First-principles data

Q: What does r²SCAN give for AlP(001) covered by Zn?
A: The interface energy is 0.60 J/m².

Q: What does r²SCAN give for TiRu on AlN(0001)?
A: The interface energy is 3.16 J/m².